Calculated properties

crystal; space group; theory; weight of the conductivity under 0.5 eV by DMFT, as a share of the bands' [%]; daylight transmittance of a metal's 10 nm film by DMFT [%]; solar absorptance of a flat surface by DMFT [%]; absorption coefficient at 5000 nm by DMFT [per μm]; reflectance at 5000 nm by DMFT [%]; paramagnet's gap in DMFT's optics [eV]; measured
titanium aluminum nitride Ti2AlN; P63/mmc; r2SCAN+DMFT at 600 K with no U on the anions; 96; 23; 46.9; 35.8; 92; 0.0; band gap 0 eV (MAX phase, a metal, no gap)